Computed values

1. Nb3CoAl3Si2 (P-62m): GGA-PBEsol E_f -0.5 eV atom⁻¹
2. tetragonal Ba2CsPd2Si15 (I-4): r²SCAN E_f -0.2 eV atom⁻¹
3. TaTiVCu (Ama2): HSE E_f 0.1 eV atom⁻¹
4. tetragonal LaMg6Zn2 (P4/mmm): r²SCAN E_f -0.2 eV atom⁻¹
5. tetragonal Ba10NbNiO30Ti8 (I4/mmm): r2SCAN+U E_f -3.3 eV atom⁻¹
6. Zn2Fe(PO4)2·4H2O (P21/c): r2SCAN+U E_f -1.7 eV atom⁻¹
7. tetragonal LiO2Ti (I41/amd): r²SCAN E_f -2.9 eV atom⁻¹
8. PdTl2 (I4/mcm): r²SCAN E_f -0.2 eV atom⁻¹
9. monoclinic La6P2SSe3 (C2/m): r2SCAN+rVV10 E_f -2.2 eV atom⁻¹
10. orthorhombic La2Ni2Si (Immm): r2SCAN+rVV10 E_f -0.5 eV atom⁻¹
11. triclinic CaCl8Li2Zr (P-1): r2SCAN+rVV10 E_f -2.3 eV atom⁻¹
12. NiP4O11 (P21/c): r2SCAN+U E_f -2.2 eV atom⁻¹
13. orthorhombic Ag4Ir6O19 (Imm2): r²SCAN E_f -0.6 eV atom⁻¹
14. monoclinic Ca2N5W2 (C2/m): r²SCAN E_f -0.9 eV atom⁻¹
15. chalcopyrite AgAlSe2: r²SCAN E_f -0.7 eV atom⁻¹
16. Rb2NpIr3O12 (R-3m): r²SCAN E_f -1.5 eV atom⁻¹
17. RbTlPuF6 (P-31c): r²SCAN E_f -3.2 eV atom⁻¹
18. rock-salt GaN (Fm-3m): r²SCAN E_f -0.2 eV atom⁻¹; vs experiment: GaN (P63mc): formation enthalpy = -37.7 kcal/mol (N2 equilibrium pressure)
19. monoclinic Ba3Bi4In2 (C2/m): r²SCAN E_f -0.8 eV atom⁻¹
20. hexagonal NiZn15 (P-6m2): r²SCAN E_f -0.1 eV atom⁻¹
21. monoclinic Bi5Ga3 (C2/m), treated as non-magnetic: r2SCAN+rVV10 E_f 0.0 eV atom⁻¹
22. (H3O)TcO4 (P1): r2SCAN+rVV10 E_f -1.2 eV atom⁻¹
23. hexagonal AgSnSr (P-62m): HSE E_f -0.4 eV atom⁻¹
24. tetragonal MoRu5Sc4 (P4/mmm): r²SCAN E_f -0.5 eV atom⁻¹
25. LiTl3Co2Cl8 (P-3m1): r2SCAN+U+rVV10 E_f -1.2 eV atom⁻¹
26. tetragonal BaF2PbSb2Zn2 (P4mm), superlattice with a 1 + 1 repeat: optPBE-vdW (remark: doubtful: it includes the strain energy of another functional's geometry) E_f -1.4 eV atom⁻¹
27. monoclinic La4N2S2Se (C2/m): PET-OMat-S (machine-learned potential) E_f -1.9 eV atom⁻¹
28. Ti3NbNi2 (P4/mmm): LDA (remark: doubtful: it includes the strain energy of another functional's geometry) E_f -0.2 eV atom⁻¹
29. tetragonal ClNa3O4W (P4/nmm): r2SCAN, corrected for spin-orbit coupling E_f -2.3 eV atom⁻¹
30. monoclinic AsFe2Pd8 (C2/m): r²SCAN E_f -0.2 eV atom⁻¹
31. MgBe2Te3 (Cc): vdW-DF3-opt2 E_f -0.5 eV atom⁻¹
32. rhombohedral HfNiSi2V2 (R-3m): GGA-PBEsol E_f -0.1 eV atom⁻¹